Computed values

Within r²SCAN shifted to the HSE06 gap, Li3ClF2 in Immm is found to have a long-wavelength refractive index of 1.55, an electronic contribution to the dielectric constant of 2.39, a real part of the complex refractive index at 589 nm of 1.56, an optical anisotropy Δn in the long-wavelength limit of 0.027, a double refraction for 589 nm light of 0.028 and a reciprocal dispersive power of 68.
PbBeF4 (lead fluoroberyllate) in I41/amd was studied in r²SCAN shifted to the HSE06 gap + spin-orbit coupling, where its long-wavelength refractive index equals 1.61, its electronic contribution to the dielectric constant equals 2.60, its real part of the complex refractive index at 589 nm equals 1.63, its optical anisotropy Δn in the long-wavelength limit equals 0.032, its double refraction for 589 nm light equals 0.033 and its reciprocal dispersive power equals 43. Measurements on PbBeF4 (phase not stated) find a refractive index of 1.62 (at 589 nm, greatest principal value).
CdInCrO4 in Imma was studied in r²SCAN+U shifted to the HSE06 gap, where its long-wavelength refractive index equals 2.04, its electronic contribution to the dielectric constant equals 4.16, its real part of the complex refractive index at 589 nm equals 2.10, its optical anisotropy Δn in the long-wavelength limit equals 0.015, its double refraction for 589 nm light equals 0.022 and its reciprocal dispersive power equals 23.
C10H18CdN4O8 in C2/m was studied in r²SCAN+rVV10 shifted to the HSE06 gap, where its long-wavelength refractive index equals 1.68, its electronic contribution to the dielectric constant equals 2.81, its real part of the complex refractive index at 589 nm equals 1.70, its optical anisotropy Δn in the long-wavelength limit equals 0.255, its double refraction for 589 nm light equals 0.281 and its reciprocal dispersive power equals 36.
Within r²SCAN+rVV10 shifted to the HSE06 gap, Cs3CeY2S6 in C2/m is found to have a long-wavelength refractive index of 2.01, an electronic contribution to the dielectric constant of 4.04, a real part of the complex refractive index at 589 nm of 2.06, an optical anisotropy Δn in the long-wavelength limit of 0.048, a double refraction for 589 nm light of 0.056 and a reciprocal dispersive power of 26.
KNa4CuO2Se in P4/mmm was studied in r²SCAN shifted to the HSE06 gap, where its long-wavelength refractive index equals 1.81, its electronic contribution to the dielectric constant equals 3.26, its real part of the complex refractive index at 589 nm equals 1.88, its optical anisotropy Δn in the long-wavelength limit equals 0.050, its double refraction for 589 nm light equals 0.050 and its reciprocal dispersive power equals 13.
Within r²SCAN+U shifted to the HSE06 gap, MgCoTeO6 in P312 is found to have a long-wavelength refractive index of 2.23, an electronic contribution to the dielectric constant of 4.98, a real part of the complex refractive index at 589 nm of 2.39, an optical anisotropy Δn in the long-wavelength limit of 0.250, a double refraction for 589 nm light of 0.320 and an optical absorption edge at 1 μm⁻¹ (direct transitions only) of 2.79 eV.
Rb3WI2F6 in C2/m was studied in r²SCAN+U shifted to the HSE06 gap, where its long-wavelength refractive index equals 1.55, its electronic contribution to the dielectric constant equals 2.39, its real part of the complex refractive index at 589 nm equals 1.58, its optical anisotropy Δn in the long-wavelength limit equals 0.037, its double refraction for 589 nm light equals 0.040 and its optical absorption edge at 1 μm⁻¹ (direct transitions only) equals 4.75 eV.
hexagonal perovskite Ba3LaRu2O9 was studied in r²SCAN shifted to the HSE06 gap, where its long-wavelength refractive index equals 2.37, its electronic contribution to the dielectric constant equals 5.62, its real part of the complex refractive index at 589 nm equals 2.33, its optical anisotropy Δn in the long-wavelength limit equals 0.257, its double refraction for 589 nm light equals 0.629 and its optical absorption edge at 1 μm⁻¹ (direct transitions only) equals 1.77 eV.
Within r²SCAN+U shifted to the HSE06 gap, Sr3Mn2PuO9 in C2/m is found to have a long-wavelength refractive index of 2.86, an electronic contribution to the dielectric constant of 8.18, an optical anisotropy Δn in the long-wavelength limit of 1.288, a double refraction for 589 nm light of 1.137, an optical absorption edge at 1 μm⁻¹ (direct transitions only) of 1.51 eV and a computed absorption threshold measured from the band-gap energy of 0.11 eV.
Within r²SCAN+rVV10 shifted to the HSE06 gap, InAlS2 in C2/c is found to have a long-wavelength refractive index of 2.96, an electronic contribution to the dielectric constant of 8.76, a real part of the complex refractive index at 589 nm of 2.64, an optical anisotropy Δn in the long-wavelength limit of 1.042, a double refraction for 589 nm light of 0.282 and an optical absorption edge at 1 μm⁻¹ (direct transitions only) of 1.17 eV.
Within r²SCAN shifted to the HSE06 gap, Ba2AlAmO5 in P21 is found to have a long-wavelength refractive index of 2.01, an electronic contribution to the dielectric constant of 4.05, a real part of the complex refractive index at 589 nm of 2.19, an optical anisotropy Δn in the long-wavelength limit of 0.245, a double refraction for 589 nm light of 0.447 and an optical absorption edge at 1 μm⁻¹ (direct transitions only) of 2.72 eV.
Sr2Cr2O7 in C2/m was studied in r²SCAN+U shifted to the HSE06 gap, where its long-wavelength refractive index equals 2.20, its electronic contribution to the dielectric constant equals 4.82, its real part of the complex refractive index at 589 nm equals 2.92, its optical anisotropy Δn in the long-wavelength limit equals 0.729, its double refraction for 589 nm light equals 2.087 and its optical absorption edge at 1 μm⁻¹ (direct transitions only) equals 2.26 eV.
Within r²SCAN shifted to the HSE06 gap, Ga2GeO5 in Pnnm is found to have a long-wavelength refractive index of 1.75, an electronic contribution to the dielectric constant of 3.07, a real part of the complex refractive index at 589 nm of 1.77, an optical anisotropy Δn in the long-wavelength limit of 0.013, a double refraction for 589 nm light of 0.015 and a reciprocal dispersive power of 47.
Within r²SCAN shifted to the HSE06 gap + spin-orbit coupling, BiInS2 in P3m1 is found to have a long-wavelength refractive index of 3.56, an electronic contribution to the dielectric constant of 12.7, a real part of the complex refractive index at 589 nm of 4.39, an optical anisotropy Δn in the long-wavelength limit of 0.019, a double refraction for 589 nm light of 0.113 and an optical absorption edge at 1 μm⁻¹ (direct transitions only) of 1.07 eV.
Within r²SCAN shifted to the HSE06 gap, KIrF6 (potassium hexafluoroiridate(V)) in R-3 is found to have a long-wavelength refractive index of 1.69, an electronic contribution to the dielectric constant of 2.84, an optical anisotropy Δn in the long-wavelength limit of 0.048, a double refraction for 589 nm light of 0.796 and an optical absorption edge at 1 μm⁻¹ (direct transitions only) of 2.01 eV.
Within r²SCAN+rVV10 shifted to the HSE06 gap, C10H10O3 in P-1 is found to have a long-wavelength refractive index of 1.89, an electronic contribution to the dielectric constant of 3.57, a real part of the complex refractive index at 589 nm of 2.03, an optical anisotropy Δn in the long-wavelength limit of 0.773, a double refraction for 589 nm light of 1.038 and an optical absorption edge at 1 μm⁻¹ (direct transitions only) of 3.22 eV.
Within r²SCAN shifted to the HSE06 gap, pyrochlore samarium zirconate (remark: 4f levels left out) is found to have a long-wavelength refractive index of 2.02, an electronic contribution to the dielectric constant of 4.10, a real part of the complex refractive index at 589 nm of 2.06, a reciprocal dispersive power of 40, an optical absorption edge at 1 μm⁻¹ (direct transitions only) of 5.57 eV and a computed absorption threshold measured from the band-gap energy of 0.74 eV.
Within r²SCAN+U shifted to the HSE06 gap, Mn3Ga2O8 in C2/m is found to have a long-wavelength refractive index of 2.13, an electronic contribution to the dielectric constant of 4.53, a real part of the complex refractive index at 589 nm of 2.21, an optical anisotropy Δn in the long-wavelength limit of 0.151, a double refraction for 589 nm light of 0.145 and a reciprocal dispersive power of 17.
Within r²SCAN+rVV10 shifted to the HSE06 gap, C22H24N4O4Zn in P-1 is found to have a long-wavelength refractive index of 1.78, an electronic contribution to the dielectric constant of 3.18, a real part of the complex refractive index at 589 nm of 1.88, an optical anisotropy Δn in the long-wavelength limit of 0.346, a double refraction for 589 nm light of 0.444 and an optical absorption edge at 1 μm⁻¹ (direct transitions only) of 2.45 eV.
C10H21Br2N3 in P21 was studied in r²SCAN+rVV10 shifted to the HSE06 gap, where its long-wavelength refractive index equals 1.64, its electronic contribution to the dielectric constant equals 2.71, its real part of the complex refractive index at 589 nm equals 1.67, its optical anisotropy Δn in the long-wavelength limit equals 0.069, its double refraction for 589 nm light equals 0.074 and its reciprocal dispersive power equals 42.
LiCuRhF6 in C2/c was studied in r²SCAN shifted to the HSE06 gap, where its long-wavelength refractive index equals 1.76, its electronic contribution to the dielectric constant equals 3.09, its real part of the complex refractive index at 589 nm equals 1.82, its optical anisotropy Δn in the long-wavelength limit equals 0.083, its double refraction for 589 nm light equals 0.116 and its reciprocal dispersive power equals 14.
Within r²SCAN+rVV10 shifted to the HSE06 gap, ZnPaCl6 in C2/m is found to have a long-wavelength refractive index of 1.82, an electronic contribution to the dielectric constant of 3.29, a real part of the complex refractive index at 589 nm of 1.84, an optical anisotropy Δn in the long-wavelength limit of 0.062, a double refraction for 589 nm light of 0.069 and a reciprocal dispersive power of 39.
CsCdPuS3 in Cmcm was studied in r²SCAN+rVV10 shifted to the HSE06 gap, where its long-wavelength refractive index equals 2.11, its electronic contribution to the dielectric constant equals 4.43, its real part of the complex refractive index at 589 nm equals 2.19, its optical anisotropy Δn in the long-wavelength limit equals 0.150, its double refraction for 589 nm light equals 0.198 and its optical absorption edge at 1 μm⁻¹ (direct transitions only) equals 2.92 eV.